compound, space group, functional, cell volume V [Å³], number of atoms in the cell
C18H38FeN14Ni, P-1, r2SCAN+rVV10, 588.2, 72